{"formula": "trigonal Cu₂Ge₂HfSc", "sg": "P3m1", "xc": "DFT-r2SCAN", "average interband ε₂ between 800 and 2500 nm": 18}
{"formula": "trigonal MnNiO₈Te₂", "sg": "P3̄m1", "case": "keeping the MnNiSe₂O₈ lattice", "xc": "HSE12s", "maximum local spin moment [μ_B]": 4.534}
{"formula": "hexagonal F₂Gd₂OSe", "sg": "P6₃/m", "xc": "DFT-r2SCAN", "density ρ [g/cm³]": 7.44, "decomposition energy ΔEd (compound minus competing phases) [meV per atom]": -15, "crystal binding energy relative to isolated atoms [eV per atom]": 6.19}
{"formula": "D022 Ga₃Hf", "sg": "I4/mmm", "xc": "DFT-r2SCAN", "DOS at the Fermi level (SOC included) [per eV per atom]": 0.24}
{"formula": "hexagonal CoPd₃", "sg": "P6₃/mmc", "observed": "Co0.25Pd0.75 (alloy, Fm-3m): magnetic anisotropy constant 0.07 MJ/m³ (perpendicular film anisotropy Ku = MsHk/2, 50 nm sputtered film on MgO seed, nominal composition, approximate); CoPd3 (phase not stated): saturation moment per atom 0.84 μB", "xc": "r2SCAN with spin–orbit coupling", "magnetic anisotropy constant K [MJ/m³]": 1.37, "magneto-crystalline anisotropy energy E_MCA [meV per magnetic atom]": 0.49, "magnetic anisotropy field HK [T]": 5.5, "dimensionless magnetic hardness (κ)": 2.08, "BH_max limit [kJ/m³]": 80, "magnetic polarization J (spin only) [T]": 0.63}
{"formula": "B1 sodium chloride", "observed": "refractive index 1.544 (halite, cubic, at 589 nm)", "xc": "r2SCANh", "remark": "of the electrons alone, at long wavelengths", "optical refractive index": 1.54, "birefringence δ": 0.000}
{"formula": "monoclinic AcCaLiSe₃", "sg": "P2₁/m", "xc": "r2SCAN+rVV10", "enthalpy of formation [eV per atom]": -2.09}
{"formula": "orthorhombic AsBLaRh₃", "sg": "Cmcm", "xc": "DFT-r2SCAN", "450 nm reflectance [%]": 45, "550 nm reflectance [%]": 47, "633 nm reflectance [%]": 49, "650 nm reflectance [%]": 50}
{"formula": "monoclinic Ca₆NP₂", "sg": "P2₁/c", "xc": "r2SCAN+rVV10", "D(EF) [per eV per atom]": 0.040}
{"formula": "monoclinic CaCuSi₂", "sg": "P2₁/m", "xc": "DFT-r2SCAN", "D(EF) [per eV per atom]": 0.18}
{"formula": "alpha-zirconium diiodide", "sg": "P2₁/m", "case": "selenium atom occupying an iodine lattice site (SeI), 2e site, x = 0.95, y = 0.25, z = 0.65, in the growth limit that most favours the defect", "xc": "r2SCAN+rVV10 with HSE06 band edges", "E_form at the VBM (q = 0) [eV]": 0.68, "E_form at the VBM (q = -1) [eV]": 1.26}
{"formula": "rhombohedral Sb₁₀Se₃", "sg": "R3̄m", "xc": "r2SCAN+rVV10", "density ρ [g/cm³]": 6.31, "decomposition energy ΔEd (compound minus competing phases) [meV per atom]": 18, "crystal binding energy relative to isolated atoms [eV per atom]": 2.87, "DOS(EF) [per eV per atom]": 0.08}
{"formula": "monoclinic Au₄Ca₅", "sg": "P2₁/c", "xc": "DFT-r2SCAN", "stiffness coefficient c11 [GPa]": 68.2, "stiffness coefficient c12 [GPa]": 40.4, "stiffness coefficient c13 [GPa]": 35.7, "stiffness coefficient c22 [GPa]": 71.7, "stiffness coefficient c23 [GPa]": 36.9, "stiffness coefficient c33 [GPa]": 54.5}
{"formula": "monoclinic Cd₄Se₃Te", "sg": "Cm", "case": "+2.4% (100) biaxial strain, out-of-plane dimension fixed", "xc": "DFT-r2SCAN", "average nearest-neighbor distance [Å]": 2.720, "minimum first-shell distance around Se [Å]": 2.693, "longest center-to-vertex distance in the Se coordination polyhedron [Å]": 2.743}
{"formula": "BaMnS2", "sg": "Cmcm", "case": "(100) surface, ending in BaMnS2 over BaMnS2, from the bulk band edges", "xc": "r2SCAN+rVV10", "surface ionisation energy [eV]": 4.67}
{"formula": "orthorhombic BaPt₂Sn", "sg": "Pmmn", "xc": "DFT-r2SCAN", "shear elastic modulus [GPa]": 21.4, "Young's modulus of elasticity [GPa]": 57.8, "Poisson's ratio ν": 0.35, "density ρ [g/cm³]": 10.3, "K [GPa]": 62.0, "universal anisotropy": 1.3}
{"formula": "tetragonal GaSe₂Sn", "sg": "I4/mcm", "xc": "r2SCAN+rVV10", "free-carrier plasma frequency [eV]": 3.40, "RMS Fermi velocity [×10⁵ m/s]": 6.28, "ρ·λ [×10⁻¹⁶ Ω m²]": 30.0, "minimum plasma energy ħω_p [eV]": 2.46, "maximum plasma energy ħω_p [eV]": 4.75, "ρλ along the most favorable axis [×10⁻¹⁶ Ω m²]": 19.5}
{"formula": "tetragonal AgBaSe₂", "sg": "P4/nmm", "xc": "r2SCAN+rVV10", "electron occupation of the 4d subshell per silver atom": 9.9, "occupied Ag 4d band center relative to the Fermi level [eV]": -5.03, "electron occupation of the 5p subshell per barium atom": 6.0, "occupied Ba 5p band center relative to the Fermi level [eV]": -13.68, "electron occupation of the 4p subshell per selenium atom": 4.9, "occupied Se 4p band center relative to the Fermi level [eV]": -3.28}
{"formula": "rhombohedral AgK₄Pu₃Se₈", "sg": "R3̄m", "xc": "r2SCAN+rVV10", "volume per atom [A^3/atom]": 28.8}
{"formula": "trigonal Bi₂CaMg₂", "sg": "P3̄m1", "case": "electron transport", "xc": "r2SCAN with spin–orbit coupling", "remark": "The undoped crystal's own electrons and holes change the coefficient by 10 μV/K or more up to 10¹⁸ per cm³ at 600 K and up to 10¹⁹ at 900 K, and the second set's often at heavier doping and lower temperature too. Those values hang on the gap, and on giving electrons and holes the same relaxation time. r2SCAN usually makes a gap too narrow. HSE06 gives these bands a gap of 0.51 eV", "highest power factor normalised by the relaxation time at 300 K [×10¹⁰ W/(m K² s)]": 18, "highest power factor normalised by the relaxation time at 600 K [×10¹⁰ W/(m K² s)]": 51, "highest power factor normalised by the relaxation time at 900 K [×10¹⁰ W/(m K² s)]": 85}
{"formula": "β-Ge₂Hg₃K₂S₈", "xc": "r2SCAN and r2SCAN+rVV10", "highest infrared-active longitudinal optical mode frequency [cm-1]": 428}
{"formula": "orthorhombic Cu₂Lu₂O₅", "sg": "Pna2₁", "case": "(100) slab, terminated by a half-occupied layer of O, with Cu, Lu, a half-occupied layer of O, O, 2 O, Lu, Cu, Cu, Lu, 2 O, O, 2 O, Lu, Cu, Cu, Lu, 2 O, O, 2 O, Lu, Cu, Cu, Lu, 2 O and O beneath, from the bulk band edges", "xc": "DFT-HSE06", "surface electron affinity χ [eV]": 3.12}
{"formula": "tetragonal FrRb₂Te₄V", "sg": "I4̄2m", "xc": "PET-MAD-S 1.6 (machine-learned potential)", "elastic modulus C11 [GPa]": 26.82, "elastic modulus C12 [GPa]": 5.75, "elastic modulus C13 [GPa]": 4.42, "elastic modulus C33 [GPa]": 25.57, "elastic modulus C44 [GPa]": -2.31}
{"formula": "orthorhombic AlLiRb₂Sb₂", "sg": "Ibam", "xc": "r2SCAN+rVV10", "average QTAIM charge of Rb [e]": 0.72, "average QTAIM charge of Li [e]": 0.87, "average QTAIM charge of Al [e]": 1.63, "average QTAIM charge of Sb [e]": -1.98}